Simulation summary

Calculations on Pd2AuBi4 (R-3m) with MACE-MPA-0 (machine-learned potential) yield a volume of the unit cell (hexagonal axes) of 540.9 Å³, a number of atoms in the cell of 21 and a volume per atom of 25.76 Å³.